Simulation summary

[HSE06+D3] rhombohedral CdCl2 (R-3m, rhombohedral): total spin moment = 0.00 μB/formula unit